{"formula": "SiSe2", "sg": "P21/c", "case": "interstitial Si", "xc": "r2SCAN+rVV10 with HSE06 band edges", "transition level above valence band (-1/-2) [eV]": 2.81, "transition level below conduction band (-1/-2) [eV]": 0.44}
{"formula": "In2TeSe2", "sg": "I41md", "case": "Se vacancy", "xc": "HSE06", "transition level above valence band (+2/0) [eV]": 0.54, "transition level below conduction band (+2/0) [eV]": 1.67, "transition level above valence band (0/-1) [eV]": 1.98, "transition level below conduction band (0/-1) [eV]": 0.22, "transition level above valence band (-1/-2) [eV]": 2.03, "transition level below conduction band (-1/-2) [eV]": 0.18}
{"formula": "ordered Hg0.25Cd0.75Te", "sg": "P-43m", "case": "Li_Hg center", "xc": "r2SCAN+rVV10 with HSE06 band edges", "transition level above valence band (0/-1) [eV]": 0.04, "transition level below conduction band (0/-1) [eV]": 1.08}
{"formula": "cubic yttria", "sg": "Ia-3", "case": "Ge_Y–H_i complex", "xc": "r2SCAN", "transition level above valence band (+2/0) [eV]": 2.49, "transition level above valence band (0/-2) [eV]": 3.29}